Computed values

PET-OMAD-S (machine-learned potential) gives γ-Si3N4 (space group Fd-3m) a conventional cell volume (Z = 8) of 464.9 Å³ and a volume per atom of 8.302 Å³.
WC gives ordered Na₀.₅Li₀.₅S (space group P6₃/mmc, no. 194) a unit-cell volume of 155.7 Å³ and a number of atoms in the cell of 8.
DFT (PBEsol) predicts that Ti2MnFe (space group Pm-3m) has a volume of the unit cell (16 atoms) of 200.6 Å³ and a volume per atom of 12.54 Å³.
DFT (r2SCAN) gives alpha'-Sr₂SiO₄ (space group Pnma, no. 62) a cell volume V (28 atoms) of 389.2 Å³.